{"compound": "silicon yttrium oxynitride glass (Si0.82Y0.18O0.955N0.637)", "method": "HSE06 hybrid DFT", "remark": "a learned potential made the glass", "calculated band gap including tail states [eV]": 4.412}
{"compound": "Ni2Ga2Sn", "space_group": "P-3m1", "system": "-3% biaxial strain in the (0001) plane", "method": "HSE03", "DOS within ~0.2 eV of EF [states/eV per atom]": 0.203, "strain energy [meV/atom]": 20.34, "half-trace of the in-plane stress tensor (compression negative) [GPa]": -7.476}
{"compound": "triclinic NpRhPr2O8", "space_group": "P-1", "method": "r2SCAN meta-GGA", "formation enthalpy [eV per atom]": -2.79}
{"compound": "cubic double perovskite GaSr2SbO6", "system": "(111) facet, a half layer of Ga termination above SrO3, from the bulk band edges", "method": "HSE06 hybrid DFT", "surface ionization potential [eV]": 5.78}
{"compound": "ThBiSb", "space_group": "I4/mmm", "method": "r2SCAN+rVV10", "K0 [GPa]": 75}
{"compound": "monoclinic InRb6P3S14", "space_group": "C2/c", "system": "vacancy on the In sublattice", "method": "HSE06 hybrid DFT", "(1+/0) thermodynamic transition level above the valence band edge [eV]": 0.54, "(1+/0) thermodynamic transition level below the conduction band edge [eV]": 2.52, "(0/1−) thermodynamic transition level above the valence band edge [eV]": 0.81, "(0/1−) thermodynamic transition level below the conduction band edge [eV]": 2.25}
{"compound": "Cu4ZnFeGe2S8", "space_group": "Amm2", "system": "at 300 K", "method": "r2SCAN meta-GGA", "a-axis lattice thermal conductivity [W m⁻¹ K⁻¹]": 9.1, "κL along b [W m⁻¹ K⁻¹]": 9.2, "κL along c [W m⁻¹ K⁻¹]": 8.5}
{"compound": "monoclinic NpSr2Na3S6", "space_group": "C2/m", "method": "r2SCAN+rVV10 shifted to the HSE06 gap", "static refractive index n(0)": 2.23, "high-frequency dielectric constant ε∞": 4.99, "index of refraction at 589 nm": 2.45, "optical birefringence (λ → ∞)": 0.099, "Δn at 589 nm": 0.166, "optical absorption edge at 1 μm⁻¹ (direct transitions only) [eV]": 1.99}